Simulation summary

r2SCAN+rVV10 run on InV2N (#194) finished: electronic DOS in a window of about ±0.2 eV centered on the Fermi energy = 0.731 states/eV per atom
r²SCAN run on ZnGeP2O8 (#12) finished: avg. Bader vol. (Zn) = 9.7 Å³, avg. Bader vol. (Ge) = 5.8 Å³, avg. Bader vol. (P) = 2.8 Å³, avg. Bader vol. (O) = 13.4 Å³
r²SCAN run on ScMn2BC (Cmcm), (001) surface, ending in half a plane of ScB over Mn finished: mean tensile surface stress (τ_11 + τ_22)/2 = -0.2 N/m
r2SCAN+rVV10 with HSE06 band edges run on ordered Mg0.75Zn0.25Te (#215), Mg-site vacancy, in the growth that favours it most (remark: further charges may be stable) finished: formation energy with the Fermi level at midgap = 1.38 eV
r²SCAN run on AuCoSc2 (#123) finished: CIE L* = 73, CIE 1976 a* coordinate = -2, b* = 3, CIELAB chroma C* = 4
GGA-PBEsol run on ordered Si0.5Ge0.1Sn0.4 (#119), at 4 GPa finished: lowest optical phonon frequency at Γ (imaginary shown as negative) = 50.34 cm-1
r²SCAN run on La2In5Sn (Pbam) finished: imaginary part of the interband dielectric function at 3 eV = 7.9, imaginary part of the interband dielectric function at 5 eV = 7.8
HSE run on PaCsSe3 (#221) finished: theoretical energy gap = 1.6 eV
N12 run on ordered Ga0.5Al0.5N (#123), +1.5% uniaxial strain along [100] finished: strain energy = 2.751 meV per atom, axial stress under uniaxial loading (tensile positive) = 6.797 GPa
TM run on Zr4N (#221) finished: average volume per atom = 19 A^3/atom
r²SCAN run on MgZr4Rh (P4/mmm) finished: DOS at the Fermi level = 0.70 per eV per atom
r²SCAN run on CaSe2O6 (#14) finished: Se–O nearest-neighbor distance = 1.62 angstrom, Ca–O nearest-neighbor distance = 2.28 angstrom
PET-OMAD-S (machine-learned potential) run on Ga2Mn2Y2B (#12), +1% biaxial strain in the (100) plane, other dimensions held finished: strain energy = 2.378 meV per atom, mean in-plane stress (negative in compression) = 2.190 GPa
r²SCAN run on ZnAg3La2 (#8) finished: elastic constant C46 = 2.0 GPa
r²SCAN run on InZr2N MAX phase, dilute Cu impurity (remark: it replaces In; with a chemical potential of -0.57 eV for the replaced atom) finished: enthalpy of solution from the pure element = 0.68 eV
r²SCAN run on Rh2Fe3 (#139) finished: average QTAIM charge of Fe = 0.45 e, average QTAIM charge of Rh = -0.68 e